{"formula": "MnSnCl6", "sg": "P312, no. 149", "xc": "HSE06 hybrid DFT", "remark": "not the ground state", "net moment [μB/formula unit]": 5.00}
{"formula": "EuZnAs", "sg": "P213, no. 198", "xc": "PBE+U", "remark": "another spin order may be lower", "net moment [μB/formula unit]": 7.46}
{"formula": "Co4Ni3Pt3Cu2", "sg": "I4/mmm, no. 139", "xc": "DFT-LDA", "remark": "another spin order may be lower", "net moment [μB/formula unit]": 9.72}
{"formula": "Ba7(BO3)3(PO4)Te", "sg": "P63mc", "xc": "r2SCAN meta-GGA", "net moment [μB/formula unit]": 0.00}
{"formula": "Pd5Ni", "sg": "C2/m", "xc": "DFT (PBEsol)", "net moment [μB/formula unit]": 2.59}
{"formula": "LiCa2MgN2", "sg": "R3m, no. 160", "xc": "r2SCAN meta-GGA", "net moment [μB/formula unit]": 0.00}
{"formula": "TlNpF5", "sg": "Immm", "xc": "r2SCAN meta-GGA", "net moment [μB/formula unit]": 0.00}
{"formula": "SrGeOsO6", "sg": "P312, no. 149", "xc": "r2SCAN meta-GGA", "net moment [μB/formula unit]": 0.00}
{"formula": "BeZn2SiAsPSe2", "sg": "Pmm2", "xc": "r2SCAN meta-GGA", "net moment [μB/formula unit]": 0.00}
{"formula": "YbOsO3", "sg": "Cmcm, no. 63", "xc": "r2SCAN meta-GGA", "net moment [μB/formula unit]": 0.61}
{"formula": "BaCrP2O7", "sg": "P-1, no. 2", "xc": "N12", "remark": "other calculations of this phase find no net moment", "net moment [μB/formula unit]": 4.00}
{"formula": "MgLa2MnO6", "sg": "R-3, no. 148", "xc": "vdW-DF-cx", "remark": "other calculations of this phase find no net moment", "net moment [μB/formula unit]": 3.0}
{"formula": "Li6CuCo2O6F3", "sg": "P-31m, no. 162", "xc": "r2SCAN+U", "remark": "the magnetic order is undecided", "net moment [μB/formula unit]": 2.00}
{"formula": "D03 Fe3Ga", "xc": "HSE06 hybrid DFT", "net moment [μB/formula unit]": 2.87}
{"formula": "BaEr2NiO5", "sg": "Immm, no. 71", "xc": "DFT (PBE)", "remark": "4f moments left out", "net moment [μB/formula unit]": 0.00}
{"formula": "rhombohedral Cr2S3", "sg": "R-3, no. 148", "xc": "DFT (PBE)", "net moment [μB/formula unit]": 0.00}